Simulation summary

Within r2SCAN+U, KLuNiO3 in Cmcm is found to have a hole effective mass along the c axis of 1.6 m0, a hole eff. mass (b direction) of 5.9 m0 and a m_h* along a of 7.1 m0. Within r2SCAN+U+rVV10, CsNa2TiBr6 in P1, no. 1 is found to have an effective mass of holes at 24° to the ac-plane normal of 4.8 m0, a hole effective mass at 20° from the c axis of 8.7 m0 and a hole effective mass m_h* at 20° from the (100) normal of 26 m0. Within r²SCAN, LaTaON2 in Fmmm, no. 69 is found to have a hole effective mass along the c axis of 0.75 m0, a hole eff. mass (b direction) of 0.85 m0 and a m_h* along a of 7.7 m0. Within r2SCAN+rVV10, C6H14Bi2I8N2O4S2 in P2_1, no. 4 is found to have a hole eff. mass (b direction) of 1.8 m0, a hole effective mass m_h* at 11° from the (100) normal of 2.9 m0 and a hole effective mass at 11° from the c axis of 11 m0. Within r²SCAN, Ba3H5I in Cmcm is found to have a m_h* along a of 0.63 m0, a hole effective mass along the c axis of 1.4 m0 and a hole eff. mass (b direction) of 6.4 m0. FeV3(PO4)6 in R3, no. 146 was studied in r2SCAN+U, where its ab-plane hole mass equals 25 m0 and its hole effective mass along the c axis equals 3.5 m0. LiCa3RuO6 in R-3c, no. 167 was studied in r²SCAN, where its ab-plane hole mass equals 4.8 m0 and its hole effective mass along the c axis equals 8.7 m0. RbK2TcO4 in I-42m was studied in r²SCAN, where its ab-plane hole mass equals 12 m0 and its hole effective mass along the c axis equals 7.0 m0. PbMoCl6 in C2/c, no. 15 was studied in r2SCAN+U+rVV10, where its hole effective mass m_h* at 3° from the (100) normal equals 2.6 m0, its hole eff. mass (b direction) equals 4.2 m0 and its hole effective mass at 3° from the c axis equals 21 m0. Within r2SCAN+rVV10, NaSeBr4 in P-1, no. 2 is found to have a m_h* along a of 0.14 m0, a hole effective mass m_h* at 10° from [010] of 2.3 m0 and a m_h* (2° from c*) of 34 m0. Within r2SCAN+U+rVV10, C3H8CoN2O6 in P212121 is found to have a hole eff. mass (b direction) of 16 m0, a m_h* along a of 17 m0 and a hole effective mass along the c axis of 42 m0. TlAgBiCl6 in C2, no. 5 was studied in r2SCAN+rVV10, where its effective hole mass 6° away from the [101] direction equals 1.1 m0, its hole eff. mass (b direction) equals 3.7 m0 and its effective hole mass 2° away from the [10−1] direction equals 5.6 m0. BaAg6O4 in Pnna, no. 52 was studied in r²SCAN, where its hole eff. mass (b direction) equals 2.0 m0, its m_h* along a equals 2.8 m0 and its hole effective mass along the c axis equals 4.0 m0. Within r2SCAN+rVV10, Ba2EuCl7 in P2_1/c, no. 14 is found to have a hole effective mass m_h* at 2° from the (100) normal of 8.1 m0. Within r2SCAN+U, CoGaCrO4 in P4122 is found to have an ab-plane hole mass of 5.2 m0 and a hole effective mass along the c axis of 15 m0. Within r2SCAN+U+rVV10, Co5(TeO3)4Br2 in C2/c, no. 15 is found to have a m_h* (3° from c*) of 3.3 m0, a hole eff. mass (b direction) of 6.2 m0 and a hole eff. mass (3° from a) of 33 m0. Within r2SCAN+U, InGeMoO6 in P4_2nm, no. 102 is found to have an ab-plane hole mass of 2.7 m0 and a hole effective mass along the c axis of 3.3 m0. Within r2SCAN+rVV10, V2O3(SeO3)2 in P2_1/c, no. 14 is found to have a m_h* (7° from c*) of 2.4 m0, a hole eff. mass (b direction) of 4.9 m0 and a hole eff. mass (7° from a) of 10 m0. Within r2SCAN+rVV10, CuGaI3Cl in P1, no. 1 is found to have an effective hole mass 9° away from the [111] direction of 1.7 m0, an effective hole mass 15° away from the [11−1] direction of 3.4 m0 and an effective hole mass 14° away from the [1−10] direction of 5.8 m0. C17H17N3O in P2_1, no. 4 was studied in r2SCAN+rVV10, where its hole eff. mass (b direction) equals 3.3 m0, its effective mass of holes normal to the (100) plane equals 23 m0 and its hole effective mass along the c axis equals 46 m0. Within r2SCAN+U+rVV10, V3OF11 in P2_1, no. 4 is found to have a m_h* along a of 4.2 m0. Within r2SCAN+rVV10, C12H10Cl2N2S2 in P2_1/c, no. 14 is found to have a hole eff. mass (b direction) of 2.2 m0, a hole effective mass m_h* at 9° from the (100) normal of 11 m0 and a hole effective mass at 9° from the c axis of 44 m0. Within r²SCAN, CaZrIrO6 in P-31c, no. 163 is found to have an ab-plane hole mass of 4.7 m0 and a hole effective mass along the c axis of 7.3 m0. Within r²SCAN, Pb5TeO8 in P2_1/c, no. 14 is found to have an effective hole mass 21° away from the [101] direction of 1.7 m0, an effective hole mass 14° away from the [10−1] direction of 2.6 m0 and a hole eff. mass (b direction) of 6.4 m0. C13H10O3S4 in P-1, no. 2 was studied in r2SCAN+rVV10, where its effective hole mass 23° away from the [1−10] direction equals 3.0 m0, its effective hole mass 17° away from the [110] direction equals 4.0 m0 and its m_h* (19° from c*) equals 16 m0. Within r2SCAN+rVV10, Rb2SnBr2Cl4 in I4/mmm, no. 139 is found to have an ab-plane hole mass of 2.4 m0 and a hole effective mass along the c axis of 0.94 m0. Na3LiZr2S6 in C2/m was studied in r²SCAN, where its hole eff. mass (b direction) equals 0.64 m0, its m_h* along a equals 0.64 m0 and its m_h* (⊥ ab plane) equals 5.6 m0. K3PmEr2Te6 in C2/m, no. 12 was studied in r2SCAN+rVV10, where its m_h* along a equals 0.37 m0, its hole eff. mass (b direction) equals 0.38 m0 and its m_h* (⊥ ab plane) equals 2.2 m0. C6H7NS in P-1, no. 2 was studied in r2SCAN+rVV10, where its effective mass of holes at 15° to the ac-plane normal equals 14 m0, its hole eff. mass (17° from a) equals 27 m0 and its m_h* (13° from c*) equals 40 m0. CeCd(AsO4)2 in I-4m2, no. 119 was studied in r²SCAN, where its ab-plane hole mass equals 3.6 m0 and its hole effective mass along the c axis equals 4.1 m0. C4H6N11NaO2 in C2/c, no. 15 was studied in r2SCAN+rVV10, where its hole effective mass along the c axis equals 2.3 m0, its effective mass of holes normal to the (100) plane equals 2.7 m0 and its hole eff. mass (b direction) equals 8.1 m0. Within r²SCAN, inverse spinel MgGa2O4 in Imma is found to have a m_h* along a of 0.76 m0, a hole effective mass along the c axis of 3.9 m0 and a hole eff. mass (b direction) of 16 m0.